First-principles data

Calculations on Ga2CS (space group R3m) with PBE yield a cell volume (hexagonal axes) of 202.9 Å³ and a number of atoms in the cell of 12. With PBE, we obtain for Hf2Rh3Zn3 (space group P4mm) a cell volume (8 atoms) of 127.9 Å³. With r2SCAN, we obtain for CrAl3 (space group I4/mmm) (remark: not the ground state) a cell volume of 116.3 Å³ and a number of formula units Z of 2. With PET-OMat-S+D3(BJ) (machine-learned potential), we obtain for B5PAs3Sb (space group R3m) a cell volume (hexagonal axes) of 419.7 Å³ and a number of formula units Z of 3.